At the r²SCAN+rVV10 level, orthorhombic KAg$_{2}$Cl$_{3}$ in Cmcm shows a unit cell volume of 665.8 Å³, a number of atoms in the cell of 24 and a volume per atom of 27.74 Å³. According to GFN1-xTB (tight binding), trigonal HfSi$_{4}$C$_{5}$ in P3m1 has a unit cell volume (10 atoms) of 122.8 Å³. At the r²SCAN+D3(BJ) level, rhombohedral BTe in R-3m shows a unit cell volume (hexagonal axes, Z = 6) of 248.1 Å³ and a volume per atom of 20.68 Å³. At the hybrid DFT (HSE06) level, tetragonal IrPt in I4$_{1}$/amd shows a unit cell volume of 116.0 Å³ and a number of atoms in the cell of 8. According to MACE-MPA-0 (machine-learned potential), orthorhombic Cd$_{3}$Zn$_{2}$SeTe$_{4}$ in Imm2 has a unit cell volume (20 atoms) of 649.7 Å³. According to PET-OMAD-S (machine-learned potential), MoRh2Zn in I4/mmm has a unit cell volume (Z = 2) of 110.3 Å³. At the MACE-MPA-0 (machine-learned potential) level, Tl2ClBr in P4/mmm shows a unit cell volume of 126.8 Å³ and a number of formula units Z of 1. According to DFT (r2SCAN), orthorhombic Nb$_{3}$HfV$_{2}$GeSi$_{2}$ in Amm2 has a unit cell volume of 288.4 Å³, a number of formula units Z of 2 and a volume per atom of 16.02 Å³. At the PET-MAD-S 1.6 (machine-learned potential) level, orthorhombic MgCd$_{2}$Y$_{3}$Au$_{2}$Ag in Ama2 shows a unit cell volume of 816.3 Å³ and a number of atoms in the cell of 36. According to r²SCAN+rVV10, triclinic HgGaSi$_{5}$As$_{3}$ in P1 has a unit cell volume of 219.1 Å³ and a number of formula units Z of 1. According to r²SCAN+SOC, orthorhombic PtCuAl$_{2}$ in Cmme has a unit cell volume of 219.5 Å³ and a number of atoms in the cell of 16. At the PW91 level, MnZn3 in Pm-3m (remark: not the ground state) shows a unit cell volume of 53.33 Å³ and a number of atoms in the cell of 4.